tetragonal Zr₂ZnIn₃ (space group I4̄m2) by r2SCAN+rVV10 -> unit cell volume (Z = 4) 494.2 Å³
Y2HfTe5 (space group C2/m) by r2SCAN+rVV10 -> unit-cell volume 547.2 Å³, number of atoms in the cell 16, volume per atom 34.20 Å³
trigonal TaNbSi₃C₅ (space group P3m1) by DFT (LDA) -> volume of the conventional unit cell 115.9 Å³, number of atoms in the cell 10
HfZrO4 (space group C2/m) by DFT (r2SCAN) -> cell volume (24 atoms) 338.4 Å³
TaMoSi (space group Pnma) by vdW-DF2 -> unit cell volume 196.5 Å³, number of formula units Z 4
orthorhombic Ni₂PtSi₆ (space group Immm) by DFT (r2SCAN) -> unit cell volume (18 atoms) 252.7 Å³, volume per atom 14.04 Å³
trigonal PbSi₄C₄Sn (space group P3m1) by DFT (LDA) -> cell volume V (Z = 1) 140.0 Å³
ZrNi3Ge4 (space group Pm) by MACE-MPA-0 (machine-learned potential) -> unit-cell volume 123.6 Å³, number of atoms in the cell 8
tetragonal SrPbN₂ (space group I4̄2d) by DFT (r2SCAN) -> unit-cell volume (16 atoms) 294.1 Å³
tetragonal Ag₃TaSe₄ (space group I4̄2m) by r2SCAN+rVV10 -> unit-cell volume (Z = 2) 420.2 Å³
orthorhombic Lu₃VO₇ (space group C222₁) by PBE+U -> unit-cell volume (44 atoms) 537.2 Å³, volume per atom 12.21 Å³
cubic Ba₂VCl₆ (space group Fm3̄m) by DFT-PBE -> volume of the unit cell (36 atoms) 929.9 Å³
orthorhombic Ga₃SeP₂ (space group Immm) by PET-OMat-S (machine-learned potential) -> volume of the conventional unit cell (Z = 2) 218.4 Å³
monoclinic Sc₂YGaN₄ (space group C2/m) by PET-OMat-S (machine-learned potential) -> unit cell volume (16 atoms) 192.4 Å³
monoclinic Rb₂CaZn₂SeS₃ (space group Cm) by r2SCAN+D4 -> unit cell volume 459.0 Å³, number of atoms in the cell 18
monoclinic Cs₂NiPdCoS₄ (space group C2/m) by hybrid DFT (HSE06) -> conventional cell volume 469.1 Å³, number of formula units Z 2, volume per atom 26.06 Å³
trigonal Cd₄SSeTe₂ (space group P3m1) by DFT-PBEsol -> unit cell volume 239.8 Å³, number of formula units Z 1
Rh8In (space group I4/mmm) by DFT-PBEsol -> unit cell volume (Z = 2) 254.5 Å³
tetragonal SrIrCoB₂ (space group I4̄m2) by PET-OMat-S (machine-learned potential) -> conventional cell volume 153.1 Å³, number of formula units Z 2
orthorhombic NbW₃ (space group Cmmm) by DFT-PBEsol -> cell volume V (Z = 2) 128.4 Å³, volume per atom 16.05 Å³
orthorhombic iridium(IV) sulfide (space group Pnma) by revPBE+D3 -> unit cell volume 390.2 Å³, number of atoms in the cell 24, volume per atom 16.26 Å³
tetragonal Ta₂CrOs (space group P4/mmm) by PET-OMat-S (machine-learned potential) -> unit-cell volume (4 atoms) 62.15 Å³
cubic CdYAuGa (space group F4̄3m) by DFT-PBEsol -> unit cell volume (16 atoms) 318.2 Å³, volume per atom 19.89 Å³
orthorhombic Ta₅Ga₆ (space group Cmmm) by DFT (r2SCAN) -> cell volume V 355.4 Å³, number of formula units Z 2, volume per atom 16.16 Å³
monoclinic TiNbSn₂S₈ (space group P2/m) by r2SCAN+D3(BJ) -> cell volume (12 atoms) 258.6 Å³, volume per atom 21.55 Å³
tetragonal CdZn₂S₂Se (space group I4̄m2) by PET-MAD-S 1.6 (machine-learned potential) -> unit-cell volume (12 atoms) 269.4 Å³
In2AlGaZn2O8 (space group R3m) by DFT-PBE -> unit cell volume (hexagonal axes) 497.4 Å³, number of atoms in the cell 42
orthorhombic FeNi₂ (space group Cmcm) by DFT-PBE -> unit cell volume 134.3 Å³, number of atoms in the cell 12
Ti2NbTe2 (space group I4/mmm) by rVV10 -> conventional cell volume 227.0 Å³, number of formula units Z 2, volume per atom 22.70 Å³
triclinic Cu₅₅Au₄Si₇ (space group P1̄) by DFT (r2SCAN) -> cell volume V (66 atoms) 789.4 Å³, volume per atom 11.96 Å³
rhombohedral Si₃C₂ (space group R3m) by r2SCAN+rVV10 -> conventional cell volume (hexagonal axes) 348.9 Å³, number of atoms in the cell 30
zinc blende SnGe by RPBE -> volume of the unit cell 252.9 Å³, number of formula units Z 4